Cs2OsO4Cl2 (P-4m2) | r²SCAN+rVV10 | net magnetic moment: 0.00 μB/atom
Sc2Ir5Ga3 intermetallic (R-3m), spin-paired calculation | PBE | theoretical band gap: 0.00 eV
LaAuSn intermetallic (P-62m), spin-paired calculation | r²SCAN | density: 9.61 g/cm³ | cohesive energy: 4.35 eV/atom | states at Fermi level: 0.119 per eV per atom
K2FeAu(CN)4 (P2/m) | r²SCAN | net magnetic moment: 0.25 μB/atom